Computed values

Formula	Space group	Functional	Result
ordered YSb0.8P0.2	I4/mmm, no. 139	r2SCAN+rVV10	interband ε2 (0.5 eV) 5.4; interband ε2 (0.75 eV) 2.3; interband ε2 (1 eV) 8.0; interband ε2 (1.25 eV) 14; interband ε2 (1.5 eV) 13; interband ε2 (2 eV) 11
Ti2MoP2	P4/mbm, no. 127	r²SCAN	interband ε2 (0.5 eV) 56; interband ε2 (0.75 eV) 66; interband ε2 (1 eV) 44; interband ε2 (1.25 eV) 40; interband ε2 (1.5 eV) 30; interband ε2 (2 eV) 19
TiRh3Ga2	Cmmm, no. 65	r²SCAN	interband ε2 (3 eV) 22; interband ε2 (5 eV) 9.4
CaScPd2Ga2	P-3m1, no. 164	r²SCAN	interband ε2 (0.5 eV) 62; interband ε2 (0.75 eV) 31; interband ε2 (1 eV) 20; interband ε2 (1.25 eV) 15; interband ε2 (1.5 eV) 8.6; interband ε2 (2 eV) 12